DFT results

| crystal | space group | system | theory | remark | result |
|---|---|---|---|---|---|
| non-crystalline ZnO-SnO₂-Ga₂O₃ (32.4 mol% SnO₂ and 8.1 mol% Ga₂O₃, balance ZnO) | - | - | r2SCAN+rVV10 | a learned potential made the glass; this method failed its lab check; its conductivities tend to be low | thermal conductivity (Allen-Feldman, 600 K) 0.888 W/m-K |
| half-Heusler HfCoBi | - | - | PBEsol+DMFT | - | max. long-lived d moment (PM state) 0.022 μB; largest unscreened (instantaneous) d-shell local moment 1.341 μB |
| UAuGe | P6₃/mmc | - | DFT (r2SCAN) | - | absolute local spin moment on U including SOC 2.37 μB |
| amorphous C45H29Si26 at 1.862 g/cm³ | - | - | DFT (r2SCAN) | a learned potential made the glass | DC dielectric constant 6.857 |
| La₅Cu₂Au₃Al₁₅ | I4mm | - | DFT (r2SCAN) | - | electronic DOS at the Fermi energy 0.25 per eV per atom |
| BiFe₂Si₂O₉ | P1 | - | r2SCAN+U+rVV10 | - | T_MFA 119 K; Curie–Weiss temperature -112 K |
| BaZn2 | C2/c | Ba 3d core level, reference: barium, in space group 229 | DFT (r2SCAN) | - | binding energy with respect to EF 779.67 eV; core-level shift -0.83 eV; initial-state contribution to the binding energy shift -0.95 eV; screening contribution to the core-level shift 0.12 eV |
| alpha-aluminium oxide | - | Pᵢ | r2SCAN with HSE06 band edges | - | emission FWHM at 300 K for hole capture in charge state -1 0.83 eV |